First-principles data

| Compound | Symmetry | Functional | Volume [Å³ per atom] |
|---|---|---|---|
| NiRuZnZr | No. 47 | DFT (LDA) | 13.8 |